First-principles data

## Pr3CoGe2 (#62)
r2SCAN results
net moment without 4f moments: 0.07 μB per formula unit
magnetisation without 4f moments: 0.005 T
spin polarisation at Fermi level percent without 4f moments: -70

## Er2Cu2O5 (#33)
r2SCAN results
net moment without 4f moments: 0.00 μB per formula unit

## Ho3CrB7 (Cmcm)
r2SCAN results
net moment without 4f moments: 0.00 μB per formula unit

## A-site-ordered perovskite SmCu3Mn4O12
r²SCAN+U results
remark: 4f levels left out
net moment without 4f moments: 10.00 μB per formula unit
magnetisation without 4f moments: 0.60 T
spin polarisation at Fermi level percent without 4f moments: 100

## Tb6Al3Si (I4/mcm)
r2SCAN results
net moment without 4f moments: 0.52 μB per formula unit
magnetisation without 4f moments: 0.023 T
spin polarisation at Fermi level percent without 4f moments: 10